compound & symmetry & system & method & remark & result \\
\hline
Ag2CdSnS4 & Pc & V_Cd center & DFT-HSE06 & - & (2-/0) level relative to the valence band maximum 0.83 eV; (2-/0) level's depth below the conduction band minimum 0.75 eV \\
amorphous Y2O3 & - & interstitial Na, mean over sites & DFT-HSE06 & this method failed its lab check; a learned potential made the glass; the carrier often lies away from the defect & (0/+) level relative to the valence band maximum 4.65 eV; (0/+) level's depth below the conduction band minimum 0.54 eV \\